Sc2PuS4 [No. 63] / r2SCAN / states at the Fermi level: 0.43 per eV per atom
B19 TiPd [No. 51] / r2SCAN / states at the Fermi level: 0.92 per eV per atom